[band alignment (HSE06, as a correction to r2SCAN+rVV10)] BeInF5 (No. 62), (011)-oriented surface, against: InP: HSE06 CBO vs. InP at the lowest-energy facet = 1.08 eV, HSE06 hole injection barrier from InP at the lowest-energy surface = 5.19 eV, barrier height min(Φe, Φh) from InP at the HSE06 level = 1.08 eV